Calculated properties

PBEsol run on Sr2ThS4 (Cmmm) finished: compression modulus = 38 GPa
r²SCAN run on Pb₉Sn₂Si (P3m1) finished: compression modulus = 33 GPa
PET-MAD-S 1.6+D3(BJ) (machine-learned potential) run on PAt₃ (R-3), on the lattice of AsAt3 finished: compression modulus = 8 GPa
HSE06 run on WMoO₅ (Amm2) finished: compression modulus = 246 GPa
r2SCAN+U run on V₂BeO₆ (C2) finished: compression modulus = 19 GPa
PBEsol run on MgScTi (I4mm) finished: compression modulus = 63 GPa
r²SCAN run on AlGa₂Hf₂ (Fdd2) finished: compression modulus = 130 GPa
r²SCAN run on MoTaCa₂O₆ (P2₁/c) finished: compression modulus = 178 GPa